{"compound": "MgNbF6", "space_group": "No. 12", "method": "r2SCAN meta-GGA", "energy above hull [meV/atom]": 11, "cohesive energy [eV/atom]": 5.15, "density [g/cm³]": 3.32}
{"compound": "Li2NiZrO4", "space_group": "No. 119", "method": "r2SCAN+U", "energy above hull [meV/atom]": 16, "density [g/cm³]": 4.91}
{"compound": "Mn2WO5", "space_group": "C2/c", "method": "r2SCAN+U", "energy above hull [meV/atom]": 50, "density [g/cm³]": 6.54}
{"compound": "BaPdSc2Se4", "space_group": "No. 63", "method": "r2SCAN meta-GGA", "energy above hull [meV/atom]": 101, "cohesive energy [eV/atom]": 4.80, "density [g/cm³]": 5.63}
{"compound": "C14H16N2S2", "space_group": "No. 14", "method": "r2SCAN+rVV10", "energy above hull [meV/atom]": 200, "cohesive energy [eV/atom]": 4.74, "density [g/cm³]": 1.44}
{"compound": "CsRaPSe4", "space_group": "No. 11", "method": "r2SCAN+rVV10", "energy above hull [meV/atom]": 0.0, "cohesive energy [eV/atom]": 3.63, "density [g/cm³]": 4.96, "formation energy with spin-orbit coupling [eV/atom]": -1.229}
{"compound": "Ra2NdCu2NbO8", "space_group": "No. 123", "method": "r2SCAN meta-GGA", "remark": "4f levels left out", "energy above hull [meV/atom]": 3, "density [g/cm³]": 8.03, "net moment without 4f moments [μB per formula unit]": 0.00, "formation energy with spin-orbit coupling [eV/atom]": -2.521}
{"compound": "TmScO2Se", "space_group": "No. 11", "method": "r2SCAN meta-GGA", "remark": "4f levels left out", "energy above hull [meV/atom]": 0.0, "density [g/cm³]": 6.50}
{"compound": "Ca2Bi2O5", "space_group": "No. 14", "method": "r2SCAN meta-GGA", "energy above hull [meV/atom]": 51, "cohesive energy [eV/atom]": 4.67, "density [g/cm³]": 6.77, "formation energy with spin-orbit coupling [eV/atom]": -2.038, "experiment": "Ca2Bi2O5 (P-1): density = 6.468 g/cm³ (from XRD lattice parameters)"}
{"compound": "BaEr2CuO5", "space_group": "Pnma", "method": "r2SCAN meta-GGA", "remark": "4f levels left out", "energy above hull [meV/atom]": 0.0, "density [g/cm³]": 8.53, "net moment without 4f moments [μB per formula unit]": 0.00}
{"compound": "CsKPdTe2", "space_group": "Imm2", "method": "r2SCAN+rVV10", "energy above hull [meV/atom]": 21, "cohesive energy [eV/atom]": 3.16, "density [g/cm³]": 5.02, "formation energy with spin-orbit coupling [eV/atom]": -0.925}
{"compound": "RbAg3Te2", "space_group": "No. 12", "method": "r2SCAN+rVV10", "energy above hull [meV/atom]": 0.0, "cohesive energy [eV/atom]": 3.01, "density [g/cm³]": 6.55, "formation energy with spin-orbit coupling [eV/atom]": -0.446}
{"compound": "GeSb", "space_group": "No. 12", "method": "r2SCAN+rVV10", "energy above hull [meV/atom]": 53, "cohesive energy [eV/atom]": 3.38, "density [g/cm³]": 5.73, "formation energy with spin-orbit coupling [eV/atom]": 0.055}
{"compound": "Ba2AgBi", "space_group": "No. 225", "method": "r2SCAN+rVV10", "energy above hull [meV/atom]": 48, "cohesive energy [eV/atom]": 3.33, "density [g/cm³]": 6.76, "formation energy with spin-orbit coupling [eV/atom]": -0.784}
{"compound": "Cs2BaPb2S4", "space_group": "C2/m", "method": "r2SCAN+rVV10", "energy above hull [meV/atom]": 8, "cohesive energy [eV/atom]": 3.77, "density [g/cm³]": 5.09, "formation energy with spin-orbit coupling [eV/atom]": -1.259}
{"compound": "ordered Cs2RbSb0.5As0.5", "space_group": "No. 187", "method": "r2SCAN+rVV10", "energy above hull [meV/atom]": 16, "cohesive energy [eV/atom]": 1.83, "density [g/cm³]": 3.87, "formation energy with spin-orbit coupling [eV/atom]": -0.501}
{"compound": "Pb3Zr2TiO9", "space_group": "No. 156", "method": "r2SCAN meta-GGA", "energy above hull [meV/atom]": 36, "cohesive energy [eV/atom]": 5.98, "density [g/cm³]": 7.92, "formation energy with spin-orbit coupling [eV/atom]": -2.579}
{"compound": "Ca3Te2Se", "space_group": "No. 71", "method": "r2SCAN+rVV10", "energy above hull [meV/atom]": 23, "cohesive energy [eV/atom]": 4.43, "density [g/cm³]": 4.21, "formation energy with spin-orbit coupling [eV/atom]": -2.034}
{"compound": "CsGdZnO3", "space_group": "No. 63", "method": "r2SCAN meta-GGA", "energy above hull [meV/atom]": 22, "cohesive energy [eV/atom]": 4.85, "density [g/cm³]": 6.01}
{"compound": "KEu(NH2)4", "space_group": "No. 15", "method": "r2SCAN meta-GGA", "energy above hull [meV/atom]": 5, "cohesive energy [eV/atom]": 3.41, "density [g/cm³]": 2.64}
{"compound": "Li3As11", "space_group": "No. 8", "method": "r2SCAN meta-GGA", "energy above hull [meV/atom]": 0.0, "cohesive energy [eV/atom]": 2.86, "density [g/cm³]": 4.03}
{"compound": "KCuAsO4", "space_group": "No. 82", "method": "r2SCAN+U", "energy above hull [meV/atom]": 73, "density [g/cm³]": 3.58}
{"compound": "BeAs2", "space_group": "No. 15", "method": "r2SCAN meta-GGA", "energy above hull [meV/atom]": 0.0, "cohesive energy [eV/atom]": 3.42, "density [g/cm³]": 4.65}
{"compound": "Sc2GeI2", "space_group": "R-3m", "method": "r2SCAN+rVV10", "energy above hull [meV/atom]": 0.0, "cohesive energy [eV/atom]": 4.34, "density [g/cm³]": 4.90, "formation energy with spin-orbit coupling [eV/atom]": -1.246}
{"compound": "C8H10N4O5", "space_group": "P-1", "method": "r2SCAN+rVV10", "energy above hull [meV/atom]": 308, "cohesive energy [eV/atom]": 4.71, "density [g/cm³]": 1.66}
{"compound": "AgCrF4", "space_group": "No. 14", "method": "r2SCAN+U", "energy above hull [meV/atom]": 13, "density [g/cm³]": 5.08}
{"compound": "La2SiO5", "space_group": "No. 15", "method": "r2SCAN meta-GGA", "energy above hull [meV/atom]": 76, "cohesive energy [eV/atom]": 6.87, "density [g/cm³]": 4.93}
{"compound": "SrUHfS6", "space_group": "P-31c", "method": "r2SCAN+rVV10", "energy above hull [meV/atom]": 94, "cohesive energy [eV/atom]": 5.38, "density [g/cm³]": 4.90, "formation energy with spin-orbit coupling [eV/atom]": -1.725}
{"compound": "Rb4N2Br3", "space_group": "C2/c", "method": "r2SCAN+rVV10", "energy above hull [meV/atom]": 51, "cohesive energy [eV/atom]": 3.28, "density [g/cm³]": 3.25}
{"compound": "hexagonal Y(OH)3", "method": "r2SCAN meta-GGA", "energy above hull [meV/atom]": 0.0, "cohesive energy [eV/atom]": 4.91, "density [g/cm³]": 3.85, "experiment": "density = 3.81 g/cm³ (hexagonal)"}
{"compound": "Rb2Cu(O2)Cl4", "space_group": "No. 139", "method": "r2SCAN+rVV10", "energy above hull [meV/atom]": 24, "cohesive energy [eV/atom]": 3.17, "density [g/cm³]": 2.94}
{"compound": "TlInAs2O7", "space_group": "No. 2", "method": "r2SCAN meta-GGA", "energy above hull [meV/atom]": 0.0, "cohesive energy [eV/atom]": 4.20, "density [g/cm³]": 5.61, "formation energy with spin-orbit coupling [eV/atom]": -1.443, "experiment": "density = 5.66 g/cm³ (triclinic, single crystal, calculated from X-ray cell)"}